Zr4IrAg (space group P4/mmm)
functional: r2SCAN
elastic tensor component C11: 175 GPa
elastic tensor component C12: 116 GPa
elastic tensor component C13: 103 GPa
elastic tensor component C33: 158 GPa
elastic tensor component C44: 69.6 GPa
elastic tensor component C66: 47.8 GPa

Ti3Si (space group #139)
functional: r2SCAN
elastic tensor component C11: 190 GPa
elastic tensor component C12: 141 GPa
elastic tensor component C13: 85.1 GPa
elastic tensor component C33: 241 GPa
elastic tensor component C44: 103 GPa
elastic tensor component C66: 130 GPa

ScNbMo4 (space group #216)
functional: r2SCAN
elastic tensor component C11: 274 GPa
elastic tensor component C12: 163 GPa
elastic tensor component C44: 77.3 GPa

Sr2LaWO6 (space group #12)
functional: r2SCAN+U
elastic tensor component C11: 208 GPa
elastic tensor component C12: 74.3 GPa
elastic tensor component C13: 105 GPa
elastic tensor component C22: 198 GPa
elastic tensor component C23: 109 GPa
elastic tensor component C33: 213 GPa

La6Si2AsTe3 (space group #12)
functional: r2SCAN+rVV10
elastic tensor component C11: 137 GPa
elastic tensor component C12: 19.8 GPa
elastic tensor component C13: 25.6 GPa
elastic tensor component C22: 107 GPa
elastic tensor component C23: 57.1 GPa
elastic tensor component C33: 100 GPa

BaPd2Ge (space group #59)
functional: r2SCAN
elastic tensor component C11: 129 GPa
elastic tensor component C12: 43.9 GPa
elastic tensor component C13: 37.1 GPa
elastic tensor component C22: 91.1 GPa
elastic tensor component C23: 42.9 GPa
elastic tensor component C33: 82.8 GPa

KW3Cl9 (space group #162)
functional: r2SCAN+U
elastic tensor component C11: 25.8 GPa
elastic tensor component C12: 9.3 GPa
elastic tensor component C13: 6.4 GPa
elastic tensor component C33: 32.2 GPa
elastic tensor component C44: 5.3 GPa
elastic tensor component C15: 0.2 GPa

LaAl3(BO3)4 (space group #155)
functional: r2SCAN
elastic tensor component C11: 391 GPa
elastic tensor component C12: 203 GPa
elastic tensor component C13: 106 GPa
elastic tensor component C33: 245 GPa
elastic tensor component C44: 74.3 GPa
elastic tensor component C14: 19.5 GPa

AgAlSi3O8 (space group #2)
functional: r2SCAN
elastic tensor component C24: -19.2 GPa
elastic tensor component C25: -6.6 GPa
elastic tensor component C26: -7.6 GPa
elastic tensor component C34: -15.5 GPa
elastic tensor component C35: -8.1 GPa
elastic tensor component C36: -3.6 GPa

C12H22Er2O23 (space group P1)
functional: r2SCAN+rVV10
elastic tensor component C11: 83.9 GPa
elastic tensor component C12: 33.6 GPa
elastic tensor component C13: 22.7 GPa
elastic tensor component C22: 66.4 GPa
elastic tensor component C23: 26.3 GPa
elastic tensor component C33: 59.8 GPa

Ca3Zn2P4 (space group #12)
functional: r2SCAN
elastic tensor component C46: 6.8 GPa

Mg2NiCu (space group #225)
functional: r2SCAN
elastic tensor component C11: 110 GPa
elastic tensor component C12: 76.2 GPa
elastic tensor component C44: 72.5 GPa

VMo2 (space group #63)
functional: r2SCAN
elastic tensor component C44: 147 GPa
elastic tensor component C55: 79.6 GPa
elastic tensor component C66: 76.6 GPa

Ca2BiSb2 (space group #71)
functional: r2SCAN+rVV10
elastic tensor component C11: 78.4 GPa
elastic tensor component C12: 45.6 GPa
elastic tensor component C13: 25.8 GPa
elastic tensor component C22: 101 GPa
elastic tensor component C23: 9.0 GPa
elastic tensor component C33: 85.4 GPa

BaSnS2 (space group #6)
functional: r2SCAN+rVV10
elastic tensor component C44: 30.3 GPa
elastic tensor component C55: 17.0 GPa
elastic tensor component C66: 38.1 GPa
elastic tensor component C15: -9.0 GPa
elastic tensor component C25: -0.4 GPa
elastic tensor component C35: -3.7 GPa

Y4Ir3Ge (space group #25)
functional: r2SCAN
elastic tensor component C11: 114 GPa
elastic tensor component C12: 97.4 GPa
elastic tensor component C13: 82.7 GPa
elastic tensor component C22: 123 GPa
elastic tensor component C23: 98.5 GPa
elastic tensor component C33: 167 GPa

C5H6N2NiO6 (space group #2)
functional: r2SCAN+U+rVV10
elastic tensor component C24: -12.1 GPa
elastic tensor component C25: -10.3 GPa
elastic tensor component C26: 2.8 GPa
elastic tensor component C34: -59.5 GPa
elastic tensor component C35: -25.2 GPa
elastic tensor component C36: 5.5 GPa

NASICON-type Na4Zr2Si3O12
functional: r2SCAN
elastic tensor component C11: 225 GPa
elastic tensor component C12: 83.2 GPa
elastic tensor component C13: 60.7 GPa
elastic tensor component C33: 118 GPa
elastic tensor component C44: 63.0 GPa
elastic tensor component C14: -6.2 GPa

C22H24Eu2O16 (space group #2)
functional: r2SCAN+rVV10
elastic tensor component C44: 18.2 GPa
elastic tensor component C55: 4.6 GPa
elastic tensor component C66: 6.5 GPa
elastic tensor component C14: -0.8 GPa
elastic tensor component C15: 1.1 GPa
elastic tensor component C16: 2.6 GPa

Mg8Ir2Zn (space group C2/m)
functional: r2SCAN
elastic tensor component C11: 112 GPa
elastic tensor component C12: 34.3 GPa
elastic tensor component C13: 31.0 GPa
elastic tensor component C22: 127 GPa
elastic tensor component C23: 50.7 GPa
elastic tensor component C33: 112 GPa

Sc3NiPd2Ga3 (space group #189)
functional: r2SCAN
elastic tensor component C11: 183 GPa
elastic tensor component C12: 87.5 GPa
elastic tensor component C13: 105 GPa
elastic tensor component C33: 126 GPa
elastic tensor component C44: 52.7 GPa

CrSe3 (space group #11)
functional: r2SCAN+rVV10
elastic tensor component C11: 36.4 GPa
elastic tensor component C12: 9.9 GPa
elastic tensor component C13: 18.6 GPa
elastic tensor component C22: 123 GPa
elastic tensor component C23: 11.8 GPa
elastic tensor component C33: 28.5 GPa

GeIrS3 (space group #11)
functional: r2SCAN+rVV10
elastic tensor component C44: 11.2 GPa
elastic tensor component C55: 11.4 GPa
elastic tensor component C66: 57.5 GPa
elastic tensor component C15: -0.3 GPa
elastic tensor component C25: 3.2 GPa
elastic tensor component C35: 0.6 GPa

NbMn2Pt9 (space group #123)
functional: r2SCAN
elastic tensor component C11: 335 GPa
elastic tensor component C12: 192 GPa
elastic tensor component C13: 192 GPa
elastic tensor component C33: 329 GPa
elastic tensor component C44: 119 GPa
elastic tensor component C66: 122 GPa

Zr2S3 (space group P21/m)
functional: r2SCAN
elastic tensor component C44: 54.8 GPa
elastic tensor component C55: 41.0 GPa
elastic tensor component C66: 34.1 GPa
elastic tensor component C15: 0.6 GPa
elastic tensor component C25: 11.5 GPa
elastic tensor component C35: 28.1 GPa

Sc5Se7 (space group #12)
functional: r2SCAN
elastic tensor component C11: 127 GPa
elastic tensor component C12: 47.1 GPa
elastic tensor component C13: 48.0 GPa
elastic tensor component C22: 145 GPa
elastic tensor component C23: 37.5 GPa
elastic tensor component C33: 134 GPa

ZrTi2S (space group Cmcm)
functional: r2SCAN
elastic tensor component C44: 75.0 GPa
elastic tensor component C55: 100 GPa
elastic tensor component C66: 95.0 GPa

BaHgSe2 (space group Pmc21)
functional: r2SCAN+rVV10
elastic tensor component C44: 23.9 GPa
elastic tensor component C55: 14.5 GPa
elastic tensor component C66: 17.6 GPa

cubic pyrochlore Ca2Ta2O7
functional: r2SCAN
elastic tensor component C11: 290 GPa
elastic tensor component C12: 101 GPa
elastic tensor component C44: 118 GPa

Pd3ZnB (space group Cc)
functional: r2SCAN
elastic tensor component C46: -26.9 GPa

Y8RhPd2 (space group #12)
functional: r2SCAN
elastic tensor component C11: 87.5 GPa
elastic tensor component C12: 39.0 GPa
elastic tensor component C13: 51.8 GPa
elastic tensor component C22: 95.8 GPa
elastic tensor component C23: 43.1 GPa
elastic tensor component C33: 92.0 GPa

half-Heusler ScNiSb (space group #216)
functional: r2SCAN
elastic tensor component C11: 218 GPa
elastic tensor component C12: 60.4 GPa
elastic tensor component C44: 71.4 GPa